| compound | space group | system | method | remark | result |
|---|---|---|---|---|---|
| Bi1 Rb1 Se2 | R-3m | - | r2SCAN+rVV10 | - | distance to the next valence band 0.37 eV |
| Cu1 F8 Hg2 Tl1 | P-1 | - | DFT-HSE06 | - | sizes of the largest moments within atomic spheres (Cu) 0.81 μB; sizes of the largest moments within atomic spheres (Tl) 0.16 μB |
| InSe (0001) (P63/mmc) deposited on CdZnTe2 (100) (P-4m2) [zincblende (110)] | - | - | r2SCAN+rVV10 with HSE06 band edges | - | valence offset (film less substrate) -0.398 eV; conduction offset (film less substrate) -0.806 eV |
| Ca5 Ga2 P6 | Pbam | - | DFT-HSE06 | - | calculated band gap 0.94 eV |
| BaNb2O6 | Pbam | Co on Nb's site | r2SCAN with HSE06 band edges | - | transition level above valence band (+2/+1) 0.58 eV; transition level below conduction band (+2/+1) 3.49 eV; transition level above valence band (+1/0) 1.15 eV; transition level below conduction band (+1/0) 2.93 eV; transition level above valence band (0/-1) 1.31 eV; transition level below conduction band (0/-1) 2.77 eV |
| Co1 Fe7 | Pmmm | - | DFT-r2SCAN | - | states at the Fermi level per eV per atom of its element (Fe 3d) 0.57; states at the Fermi level per eV per atom of its element (Co 3d) 0.20 |
| monoclinic zirconium dioxide | - | (C_O–F_i) defect complex | DFT-HSE06 | C_O–F_i(-1) can rearrange into a lower defect; the host may rearrange around C_O–F_i(-1); C_O–F_i can rearrange into a lower defect; F_i can rearrange into a lower defect | binding energy (positive if they attract) (C_O(0) + F_i(-1) → C_O–F_i(-1)) 1.55 eV |
| Al1 Si2 Ti2 | P4/mbm | - | DFT-r2SCAN | - | magnetisation 0.15 T; spin polarisation at Fermi level 5 % |
| ZnSb2O6 (100) (P42/mnm)/MgSb2O6 (100) (P42/mnm) | - | - | r2SCAN+rVV10 | - | work of separation 3.27 J/m²; shortest distance across 1.99 Å; interface dipole -0.06 eV |
| Na12 O17 V4 | P1 | - | DFT-r2SCAN | - | bulk modulus 47 GPa |
| Ga1 Ge1 Se1 | R-3m | ultrathin sheet, 2 layers | DFT (LDA) | - | surface electron affinity 4.49 eV |
| TaMoSe2Te2 | P3m1 | -1.6% biaxial strain in the (0001) plane | rVV10 | without LO-TO splitting | highest zone-center phonon frequency 297 cm-1 |
| TlTaO3 | Pm-3m | - | DFT-PBEsol | - | volume 13.1 Å³/atom |
| Ca2 Na3 O6 Ta1 | Fddd | at 300 K | DFT-r2SCAN | - | frequency below which heat is carried in 100 nm grains (50%) 78 cm-1; frequency below which heat is carried in 100 nm grains (90%) 236 cm-1 |
| UTaO5 | P2221 | - | DFT-HSE06 | - | sizes of the largest moments within atomic spheres (U) 0.86 μB |
| Fr1 K2 O2 Pt1 | Pnnm | - | DFT-r2SCAN | - | formation energy -1.08 eV/atom |
| Mo2CrRuN4 | P3m1 | P3m1 order with 4% unlike pairs | WC | - | density of states within about 0.4 eV of the Fermi level 0.607 states/eV per atom |
| Mg1 Te2 Zn1 | Pmc21 | +1.2% biaxial strain in the (100) plane | DFT-r2SCAN | - | lowest optical phonon at the zone centre (negative if imaginary) 40.53 cm⁻¹; mean electronic relative permittivity 6.173; long-wavelength refractive index (mean over directions) 2.485 |
| AlGaO2 | Imm2 | - | RPA@r2SCAN | doubtful: the cell and its end members may not have kept one structure | energy of mixing from GaO and AlO in the Immm structure -48.76 meV/atom |
| Li2 Mg1 O8 P2 Ra1 | P-3 | - | DFT-r2SCAN | - | energy above hull 0.0 meV/atom; cohesive energy 5.39 eV/atom; density 4.46 g/cm³; formation energy with spin-orbit coupling -2.834 eV/atom |
| Al3 B2 N3 P2 | R3m | - | DFT-r2SCAN | - | volume 11.4 Å³/atom |
| Br8 Co2 Rb1 Sr1 | P-1 | - | r2SCAN+U+rVV10 | - | energy above hull 106 meV/atom; density 3.92 g/cm³ |
| As2 Ga4 N1 Sb1 | I-42m | at 0.5 GPa | N12-SX | - | calculated band gap 1.18 eV |
| Ga4SbAs3 | Pm | - | DFT-r2SCAN | - | volume 24.2 Å³/atom |